DFT results

In the lab, CsBr (Pm-3m) shows a shear modulus of 8.85 GPa (CsCl structure, polycrystal, 298 K, Voigt-Reuss-Hill average of single-crystal constants, from single-crystal elastic constants) and a Young's modulus of 22.2 GPa (polycrystal, 300 K, Hill average computed from single-crystal elastic constants). With r2SCAN+rVV10, we obtain for CsCl-type CsBr a shear modulus G of 11 GPa and a tensile modulus of 28 GPa.

Calculations on Fe3Rh4Sb (space group P4/mmm) with DFT (r2SCAN) yield a total magnetic moment per atom of 0.00 μB per atom.

With r2SCAN+D3(BJ), we obtain for a 2D sheet of Ga4Se3S (space group Cm) (1 layer) a cleavage energy E_cl of 0.26 J m⁻².

Calculations on GaBP2 (space group P3m1) (+1% biaxial strain in the (0001) plane) with PBEsol on HSE06 bands + spin-orbit coupling yield a 300 K electron mobility averaged over x, y and z of 364.4 cm²/(V s), an electron mobility (strain-plane average, 300 K) of 374.0 cm²/(V s), a μ_e at 300 K (⊥ strained plane) of 345.3 cm²/(V s), an orientation-averaged mobility of holes at 300 K of 568.1 cm²/(V s), a hole mobility at 300 K averaged over directions in the strained plane of 665.5 cm²/(V s) and a p-type carrier mobility at 300 K, perpendicular to the plane of applied strain of 373.4 cm²/(V s).

Calculations on fluorite-type CoSi2 with DFT (PBE) yield a density of states N(E) averaged over approximately E_F ± 0.4 eV of 0.342 states/eV per atom.

Calculations on LiNbN2 (space group I41md) with r2SCAN+rVV10 yield a total magnetic moment per atom of 0.00 μB per atom.

With PBEsol+D3(BJ), we obtain for ZnHgTe2 (space group P-4m2) (remark: doubtful: it includes the strain energy of another functional's geometry) an E_mix (ref. ZnTe and HgTe, both F-43m) of 12.43 meV per atom.

Calculations on SiAsBr (space group P21/m) with r2SCAN+rVV10 yield a frequency of the lowest Γ-point optical mode of 34 cm^-1 and a highest optical phonon frequency for q → 0 including the nonanalytic term of 543 cm^-1.

Calculations on GaSe:Mg (N_Mg = 10^17.5 cm⁻³, T_growth = 700 °C, anion share = 1) with VASP (PBEsol with hybrid band edges) yield a common logarithm of the number of holes per cubic centimeter of 15.16 and a log₁₀(solubility/cm⁻³) of 16.32.

With DFT (PBE), we obtain for KCrP2S7 (space group C2) a formation energy per atom of -0.56 eV/atom.

With DFT (r2SCAN), we obtain for NaGaF4 (space group C2/m) a theoretical density of 3.16 g/cm³, a formation energy with respect to competing phases of 36 meV per atom and a cohesive energy of the solid of 4.18 eV/atom.

With DFT (r2SCAN), we obtain for a (001)-oriented surface of InCl (space group Cmcm) (11.3 Å film) a surface energy γ of 0.15 J m⁻².